Simulation summary

At the hybrid DFT (HSE06) level, the (10-10) surface of ScAgSe2 (P-3m1) (6.7 Å film) shows a specific surface energy of 0.50 J/m^2.

At the r²SCAN+rVV10 level, the (001) face of AgHg₂InSe₄ (I4̄2m) shows a specific surface energy of 0.24 J/m^2.